According to GW (G0W0 from r2SCAN), BaBS3 (space group P1, no. 1) has a theoretical least direct gap of 3.21 eV, a quasiparticle weight at valence top of 0.77, a quasiparticle weight at conduction bottom of 0.80, a theoretical band gap with spin-orbit coupling of 3.18 eV and a theoretical least direct gap with spin-orbit coupling of 3.21 eV.
At the DFT-r2SCAN level, Li4RuH6 (space group R-3c, no. 167) shows a shear modulus of 27.0 GPa, a Young's modulus of 61.8 GPa, a Poisson ratio of 0.14, a density of 2.39 g/cm³, a hydrostatic bulk modulus of 29.0 GPa and a universal anisotropy index of 0.90.
At the DFT-r2SCAN level, SrTcMnP2 (space group I-4m2) shows a colour CIELAB (L*) of 73, a colour CIELAB (a*) of -2, a colour CIELAB (b*) of 5 and a colour CIELAB (C*) of 6.
At the DFT-r2SCAN level, a neutral Si vacancy in orthorhombic Ba2SiO4 (space group Pnma) (Si-rich) shows a change of net moment of 0.0 μB.
According to r2SCAN+rVV10, Cs2NaScBi2 (space group Ibam, no. 72) has a field gradient Vzz (Cs) of -1.70 ×10²¹ V/m², a field gradient's asymmetry (Cs) of 0.44, a quadrupole coupling size (Cs) of 0.141 MHz, a highest NQR line (Cs) of 0.030 MHz, a field gradient Vzz (Na) of -0.78 ×10²¹ V/m² and a field gradient's asymmetry (Na) of 0.97.
According to HSE06 + spin-orbit coupling, holes in the valence band of Ti3Ni4Sb4 (space group I-42m, no. 121) has a highest power factor over relaxation time (with a coefficient of at least 100 microvolt per K, 300 K) of 18 ×10¹⁰ W/(m K² s).
At the r2SCAN+rVV10 level, AgNbS3 (space group P-1) shows an electron effective mass of 0.40 electron masses.
At the PBEsol+DMFT level, CrAg5 (space group C2/m) shows a largest lasting moment of a d shell in the paramagnet of 4.598 μB and a largest instantaneous moment of a d shell of 4.644 μB.
At the r2SCAN+rVV10 level, C18H28N2Si2 (space group P-1) shows an electron mass (at 11° from the normal to the ac plane) of 3.8 m_e and an electron mass (at 4° from a) of 7.1 m_e.
According to r2SCAN+rVV10 with HSE06 band edges, trigonal SnS2(0001) with a hexagonal GaN(0001)A overlayer has a valence offset (film less substrate) of -0.701 eV and a conduction offset (film less substrate) of 0.215 eV.
According to HSE06 + spin-orbit coupling, SrBiO3 (space group R-3c, no. 167) has a undoped conductivity over relaxation time (300 K) of 250 ×10¹⁸ per Ω m s, a undoped conductivity over relaxation time (600 K) of 250 ×10¹⁸ per Ω m s and a undoped conductivity over relaxation time (900 K) of 250 ×10¹⁸ per Ω m s.
According to DFT-r2SCAN, ScTi9N9 (space group P-1, no. 2) has a mass that the first step takes up as Ni of 29.3 %.